Computed values

crystal & space group & method & remark & result & expt. \\
\hline
B2 caesium chloride & - & PBE+D3 & - & highest Γ-point phonon frequency including LO-TO splitting 154 cm-1; zone-center LO phonon frequency 154 cm-1 & zone-centre LO phonon 165 cm⁻¹ (CsCl type, infrared reflectivity oscillator fit) \\
YBCO (Ba2YCu3O7) & - & r²SCAN+U & the same as without the splitting, since it is a metal in r²SCAN+U & highest Γ-point phonon frequency including LO-TO splitting 584 cm-1 & - \\
Ta$_{4}$AlC$_{3}$ & P6$_{3}$/mmc & r²SCAN0 & the same as without the splitting, since it is a metal in r²SCAN0 & highest Γ-point phonon frequency including LO-TO splitting 732 cm-1 & - \\
KCl (muriate of potash) & - & r²SCAN+rVV10 & - & highest Γ-point phonon frequency including LO-TO splitting 216 cm-1; zone-center LO phonon frequency 216 cm-1 & zone-centre LO phonon 214 cm⁻¹ (infrared reflectivity oscillator fit) \\
type-a potassium copper trifluoride & - & PBE0 & - & highest Γ-point phonon frequency including LO-TO splitting 547 cm-1 & - \\
ZnTe (zinc telluride) & - & B3LYP & - & highest Γ-point phonon frequency including LO-TO splitting 195 cm-1; zone-center LO phonon frequency 195 cm-1 & zone-centre LO phonon 206 cm⁻¹ (ZnS structure, infrared reflectivity oscillator fit) \\